{"compound": "zirconium sulfide Zr5S2", "space_group": "C2/c", "system": "(001)-oriented surface, 12.7 Å thick layer", "method": "BEEF-vdW", "calculated band gap [eV]": 0.0}
{"compound": "Ag5SbSe5", "space_group": "C2/m", "method": "HSE06", "calculated band gap [eV]": 0.0}